r²SCAN with spin–orbit coupling run on Sn2O(CN2) (tin(II) oxide carbodiimide) (space group Pccn, orthorhombic) finished: intrinsic Seebeck coefficient along the a axis at 900 K = -164 μV/K, intrinsic Sbb(900 K) = -118 μV/K
r²SCAN with spin–orbit coupling run on BaCu2SiTe4 (space group I222) (remark: The undoped crystal's own electrons and holes change the coefficient by 10 μV/K or more up to 10¹⁹ per cm³ at 300 K, up to 10¹⁹ at 600 K and up to 10²⁰ at 900 K, and the second set's often at heavier doping and lower temperature too. Those values, of which some even have their sign reversed, hang on the gap, and on giving electrons and holes the same relaxation time. r2SCAN usually makes a gap too narrow. HSE06 gives these bands a gap of 0.59 eV) finished: intrinsic Seebeck coefficient along the a axis at 300 K = -183 μV/K, intrinsic Seebeck coefficient along the a axis at 600 K = -132 μV/K, intrinsic Seebeck coefficient along the a axis at 900 K = -112 μV/K, intrinsic Sbb(300 K) = 96 μV/K, intrinsic Sbb(600 K) = 72 μV/K, intrinsic Sbb(900 K) = 56 μV/K
HSE06 with spin–orbit coupling run on Bi2Sn3Se6 (space group R-3m, rhombohedral) finished: intrinsic Seebeck coefficient along the a axis at 300 K = 73 μV/K, intrinsic Seebeck coefficient along the a axis at 600 K = 82 μV/K, intrinsic Seebeck coefficient along the a axis at 900 K = 63 μV/K
HSE06 with spin–orbit coupling run on CdIn4As4S (space group R3m, rhombohedral) finished: intrinsic Seebeck coefficient along the a axis at 300 K = -371 μV/K, intrinsic Seebeck coefficient along the a axis at 600 K = -235 μV/K, intrinsic Seebeck coefficient along the a axis at 900 K = -175 μV/K, thermoelectric power of the undoped crystal parallel to the c axis at 300 K = -706 μV/K, thermoelectric power of the undoped crystal parallel to the c axis at 600 K = -392 μV/K, thermoelectric power of the undoped crystal parallel to the c axis at 900 K = -291 μV/K
r²SCAN with spin–orbit coupling run on CrP2 (chromium diphosphide) (space group C2/m, monoclinic) (remark: The undoped crystal's own electrons and holes change the coefficient by 10 μV/K or more up to 10²¹ per cm³ at 300 K, up to 10²¹ at 600 K and up to 10²¹ at 900 K, and the second set's often at heavier doping and lower temperature too. Those values hang on the overlap, and on giving electrons and holes the same relaxation time. r2SCAN can close a real gap. HSE06 gives these bands no gap) finished: undoped Seebeck coefficient along the best-conducting direction at 300 K = 14 μV/K, undoped Seebeck coefficient along the best-conducting direction at 600 K = 24 μV/K, undoped Seebeck coefficient along the best-conducting direction at 900 K = 25 μV/K, thermoelectric power of the undoped crystal along its second-best conducting axis at 300 K = -4 μV/K, thermoelectric power of the undoped crystal along its second-best conducting axis at 600 K = -9 μV/K, thermoelectric power of the undoped crystal along its second-best conducting axis at 900 K = -13 μV/K
HSE06 with spin–orbit coupling run on ZrTe5 (zirconium pentatelluride) (space group Cm, monoclinic) finished: undoped Seebeck coefficient along the best-conducting direction at 300 K = 47 μV/K, undoped Seebeck coefficient along the best-conducting direction at 600 K = 54 μV/K, undoped Seebeck coefficient along the best-conducting direction at 900 K = 41 μV/K, thermoelectric power of the undoped crystal along its second-best conducting axis at 300 K = 147 μV/K, thermoelectric power of the undoped crystal along its second-best conducting axis at 600 K = 33 μV/K, thermoelectric power of the undoped crystal along its second-best conducting axis at 900 K = 20 μV/K
r²SCAN with spin–orbit coupling run on BaAuP (space group P63/mmc, hexagonal) (remark: The undoped crystal's own electrons and holes change the coefficient by 10 μV/K or more up to 10²⁰ per cm³ at 300 K, up to 10²⁰ at 600 K and up to 10²⁰ at 900 K, and the second set's often at heavier doping and lower temperature too. Those values, of which some even have their sign reversed, hang on the overlap, and on giving electrons and holes the same relaxation time. r2SCAN can close a real gap) finished: undoped Seebeck coefficient at 300 K = -28 μV/K, undoped Seebeck coefficient at 600 K = -35 μV/K, undoped Seebeck coefficient at 900 K = -32 μV/K
r²SCAN with spin–orbit coupling run on LiSrBi (space group Pnma, orthorhombic) (remark: The undoped crystal's own electrons and holes change the coefficient by 10 μV/K or more up to 10¹⁸ per cm³ at 600 K and up to 10¹⁹ at 900 K, and the second set's often at heavier doping and lower temperature too. Those values hang on the gap, and on giving electrons and holes the same relaxation time. r2SCAN usually makes a gap too narrow) finished: undoped Seebeck coefficient at 300 K = 238 μV/K, undoped Seebeck coefficient at 600 K = 86 μV/K, undoped Seebeck coefficient at 900 K = 47 μV/K
r²SCAN with spin–orbit coupling run on TaRhGe (space group Pnma) (remark: The undoped crystal's own electrons and holes change the coefficient by 10 μV/K or more up to 10²¹ per cm³ at 300 K, up to 10²¹ at 600 K and up to 10²¹ at 900 K, and the second set's often at heavier doping and lower temperature too. Those values hang on the overlap, and on giving electrons and holes the same relaxation time. HSE06 gives these bands no gap) finished: undoped Seebeck coefficient at 300 K = 19 μV/K, undoped Seebeck coefficient at 600 K = 11 μV/K, undoped Seebeck coefficient at 900 K = 4 μV/K
HSE06 run on Li3SmBi2 (space group P-3m1, trigonal) finished: intrinsic Seebeck coefficient along the a axis at 300 K = -146 μV/K, intrinsic Seebeck coefficient along the a axis at 600 K = -136 μV/K, intrinsic Seebeck coefficient along the a axis at 900 K = -117 μV/K, thermoelectric power of the undoped crystal parallel to the c axis at 300 K = 94 μV/K, thermoelectric power of the undoped crystal parallel to the c axis at 600 K = 100 μV/K, thermoelectric power of the undoped crystal parallel to the c axis at 900 K = 101 μV/K
r²SCAN with spin–orbit coupling run on TmAgSn (space group P63mc) (remark: The undoped crystal's own electrons and holes change the coefficient by 10 μV/K or more up to 10²⁰ per cm³ at 300 K, up to 10²¹ at 600 K and up to 10²¹ at 900 K, and the second set's often at heavier doping and lower temperature too. Those values, of which some even have their sign reversed, hang on the overlap, and on giving electrons and holes the same relaxation time. r2SCAN can close a real gap. In the DFT code and without spin-orbit coupling, HSE06 gives these bands no gap) finished: undoped Seebeck coefficient at 300 K = -14 μV/K, undoped Seebeck coefficient at 600 K = -25 μV/K, undoped Seebeck coefficient at 900 K = -31 μV/K
r²SCAN with spin–orbit coupling run on CdSe (space group R3m) (remark: The undoped crystal's own electrons and holes change the coefficient by 10 μV/K or more up to 10¹⁸ per cm³ at 900 K, and the second set's often at heavier doping and lower temperature too. Those values hang on the gap, and on giving electrons and holes the same relaxation time. r2SCAN usually makes a gap too narrow. HSE06 gives these bands a gap of 1.44 eV) finished: intrinsic Seebeck coefficient along the a axis at 600 K = -665 μV/K, intrinsic Seebeck coefficient along the a axis at 900 K = -442 μV/K, thermoelectric power of the undoped crystal parallel to the c axis at 600 K = -688 μV/K, thermoelectric power of the undoped crystal parallel to the c axis at 900 K = -464 μV/K
r²SCAN with spin–orbit coupling run on CaMg2P2 (space group P-3m1, trigonal) finished: undoped Seebeck coefficient at 900 K = -329 μV/K
HSE06 with spin–orbit coupling run on BaSr3Ge2 (space group Pmc21) finished: thermoelectric power of the undoped crystal parallel to the c axis at 300 K = -526 μV/K, thermoelectric power of the undoped crystal parallel to the c axis at 600 K = -228 μV/K, thermoelectric power of the undoped crystal parallel to the c axis at 900 K = -177 μV/K
HSE06 with spin–orbit coupling run on GaSe2 (space group P1, triclinic) finished: undoped Seebeck coefficient at 900 K = -634 μV/K
r²SCAN with spin–orbit coupling run on AgIn5S8 (space group F-43m) (remark: The undoped crystal's own electrons and holes change the coefficient by 10 μV/K or more up to 10¹⁹ per cm³ at 600 K and up to 10²⁰ at 900 K, and the second set's often at heavier doping and lower temperature too. Those values, of which some even have their sign reversed, hang on the gap, and on giving electrons and holes the same relaxation time. r2SCAN usually makes a gap too narrow. HSE06 gives these bands a gap of 0.95 eV) finished: undoped Seebeck coefficient at 300 K = -535 μV/K, undoped Seebeck coefficient at 600 K = -250 μV/K, undoped Seebeck coefficient at 900 K = -171 μV/K